Calculated properties

Q: What does HSE06 give for TaMo (Fd-3m)?
A: The cell volume (Z = 8) is 264.3 Å³.

Task: estimate the r2SCAN+rVV10 result for BaSiS3 (C2/c, #15).
Answer: cell volume 1750 Å³ and number of atoms in the cell 60

Q: What does r²SCAN give for CaHf2S4 (C2/m, #12)?
A: The cell volume (14 atoms) is 307.2 Å³.

Q: What does HSE06 give for Gd2Ni8SiGe (Immm, #71)?
A: The cell volume is 330.9 Å³, the number of atoms in the cell is 24 and the volume per atom is 13.79 Å³.

Q: What does r²SCAN give for YCuAsO (P4/nmm)?
A: The cell volume (Z = 2) is 130.1 Å³.

Task: estimate the HSE06 result for Cd3SnPb2As3Sb3 (Cm, #8).
Answer: cell volume 780.9 Å³ and number of formula units Z 2

Q: What does r²SCAN give for Cd2SiTe4 (I-4)?
A: The cell volume is 464.5 Å³ and the number of atoms in the cell is 14.

Q: What does r2SCAN+rVV10 give for CaLa2GeI4 (P-3m1, #164)?
A: The cell volume is 308.9 Å³ and the number of atoms in the cell is 8.

Q: What does OFR2 give for Ta4VN5 (P-6m2)?
A: The cell volume is 103.5 Å³, the number of atoms in the cell is 10 and the volume per atom is 10.35 Å³.

Q: What does PBE give for ordered KBr0.25Cl0.75 (Pm-3m, #221)?
A: The cell volume is 271.2 Å³ and the number of atoms in the cell is 8.

Q: What does PET-MAD-S 1.6 (machine-learned potential) give for cubic perovskite SrNbO3?
A: The cell volume is 65.89 Å³ and the number of formula units Z is 1.

Q: What does PBE+U give for Sr3V2O5F2 (I4/mmm, #139)?
A: The cell volume (Z = 2) is 337.7 Å³.

Task: estimate the PET-OMAD-S (machine-learned potential) result for Sn4ZnSe5 (I4/mmm).
Answer: cell volume 500.7 Å³ and number of formula units Z 2

Q: What does HSE06+D3 give for Zn2SeBr2 (Cmc21, #36)?
A: The cell volume is 520.4 Å³ and the number of formula units Z is 4.

Task: estimate the BEEF-vdW result for Al3Mo5 (Imm2, #44).
Answer: cell volume 247.8 Å³ and number of formula units Z 2

Q: What does r²SCAN give for MgZr2 (C2/m, #12)?
A: The cell volume is 141.2 Å³ and the number of atoms in the cell is 6.